Task: estimate the r2SCAN result for PaMnSi₂ (Pnma).
Answer: mass per unit volume 8.41 g/cm³, decomposition energy (negative if stable) -11 meV atom⁻¹, cohesive energy of the solid 5.27 eV/atom and D(EF) 0.77 per eV per atom

Q: What does r2SCAN give for Li₂GeAs₂ (C2/c)?
A: The mass per unit volume is 3.75 g/cm³ and the cohesive energy of the solid is 2.99 eV/atom.

Q: What does PBE give for WPt (P4/mmm)?
A: The mass per unit volume is 20.19 g/cm³, the cohesive energy of the solid is 7.14 eV/atom and the D(EF) is 0.73 per eV per atom.

Q: What does r²SCAN+rVV10 give for KSc₂InTe₄ (C2/m)?
A: The mass per unit volume is 5.03 g/cm³ and the cohesive energy of the solid is 3.97 eV/atom.

Q: What does r2SCAN give for La₂Cd₃Sn₃O₁₂ (P1)?
A: The mass per unit volume is 7.29 g/cm³, the decomposition energy (negative if stable) is 77 meV atom⁻¹ and the cohesive energy of the solid is 4.89 eV/atom.

Task: estimate the r²SCAN+rVV10 result for Pb3Br2Cl4 (P212121).
Answer: mass per unit volume 6.37 g/cm³, decomposition energy (negative if stable) 3 meV atom⁻¹ and cohesive energy of the solid 3.28 eV/atom

Q: What does r2SCAN give for YMgAl (P-62m)?
A: The mass per unit volume is 3.27 g/cm³, the decomposition energy (negative if stable) is -18 meV atom⁻¹, the cohesive energy of the solid is 3.51 eV/atom and the D(EF) is 0.16 per eV per atom.

Task: estimate the r2SCAN result for MgAu₆Sb (P4/mmm).
Answer: mass per unit volume 15.02 g/cm³, decomposition energy (negative if stable) 58 meV atom⁻¹, cohesive energy of the solid 3.26 eV/atom and D(EF) 0.26 per eV per atom

Q: What does r²SCAN+U give for NiF₃ (nickel trifluoride) (Imma)?
A: The mass per unit volume is 3.20 g/cm³, the decomposition energy (negative if stable) is 37 meV atom⁻¹ and the D(EF) is 0.11 per eV per atom.

Q: What does r2SCAN give for CaRh₂O₄ (P2/m)?
A: The mass per unit volume is 6.02 g/cm³, the decomposition energy (negative if stable) is 83 meV atom⁻¹ and the cohesive energy of the solid is 5.05 eV/atom.

Q: What does PBE give for Ti₂ReB₂ (P4/mbm)?
A: The mass per unit volume is 8.99 g/cm³, the decomposition energy (negative if stable) is -46 meV atom⁻¹, the cohesive energy of the solid is 7.02 eV/atom and the D(EF) is 0.23 per eV per atom.

Task: estimate the r2SCAN result for Cs₂ScInF₆ (Fm3̄m).
Answer: mass per unit volume 4.43 g/cm³ and cohesive energy of the solid 4.60 eV/atom